S4 Se2 Ti2 Zr1 (P3m1) was studied in PBE+D3(BJ), where its cell volume V equals 180.3 Å³ and its number of formula units Z equals 1.
Bi1 In1 O6 Sb2 (Pc) was studied in DFT-PBEsol, where its cell volume V (Z = 2) equals 359.9 Å³.
rock salt SnP (Fm-3m) was studied in vdW-DF2, where its cell volume V (8 atoms) equals 204.5 Å³.
Within r2SCAN+rVV10, As8 Cd1 Ga6 Ge1 (Imm2) is found to have a cell volume V (32 atoms) of 743.4 Å³.
Within DFT-PBEsol, Cu2InAlS2Se2 (C2) is found to have a cell volume V of 336.3 Å³, a number of formula units Z of 2 and a volume per atom of 21.02 Å³.
Within WC, Li3 O4 Ta1 (C2/m) is found to have a cell volume V of 149.5 Å³ and a number of atoms in the cell of 16.
Within DFT (r2SCAN), Al1 Gd2 (Pnma) is found to have a cell volume V of 324.6 Å³ and a number of atoms in the cell of 12.
La2CuSi (Pmmm) was studied in r2SCAN+SOC, where its cell volume V (Z = 1) equals 99.89 Å³ and its volume per atom equals 24.97 Å³.
Within r2SCAN+rVV10, Ir1 Te4 Y1 (Pnma) is found to have a cell volume V (Z = 4) of 692.2 Å³.
Within DFT-PBE, Al1 As1 In4 P4 (Imm2) is found to have a cell volume V of 515.2 Å³ and a number of formula units Z of 2.
Within vdW-DF3-opt2, Rh1 S3 Sb1 (R-3) is found to have a cell volume V (hexagonal axes) of 638.4 Å³ and a number of atoms in the cell of 30.
TaVNbN3 (P3) was studied in TPSS, where its cell volume V equals 131.8 Å³ and its number of formula units Z equals 2.
Within PET-MAD-S 1.6 (machine-learned potential), Al4 As4 B1 Sb1 (I-4m2) is found to have a cell volume V (Z = 2) of 443.3 Å³ and a volume per atom of 22.16 Å³.
Fe4Ni (R-3m) was studied in DFT-PBE, where its cell volume V (hexagonal axes, Z = 3) equals 174.6 Å³.
Within Stillinger-Weber (force field), Cd2 Hg1 S3 (P3m1) is found to have a cell volume V of 149.6 Å³, a number of formula units Z of 1 and a volume per atom of 24.93 Å³.
hcp Au (P63/mmc) was studied in DFT-PBE, where its cell volume V (2 atoms) equals 36.38 Å³ and its volume per atom equals 18.19 Å³.